Computed values

Calculations on orthorhombic MgNiFeO4 (No. 74) with r²SCAN+U yield a density of 4.78 g/cm³ and a formation energy with respect to competing phases of 30 meV/atom.
With r2SCAN meta-GGA, we obtain for cubic LiMn3N (No. 221) a density of 4.93 g/cm³, a cohesive energy (E_coh) of 3.48 eV atom⁻¹ and a total DOS at the Fermi energy of 0.47 per eV per atom.